Calculated properties

BiPb2TlTe4 (space group C2/m) / r2SCAN+rVV10 / total magnetic moment per formula unit 0.00 μB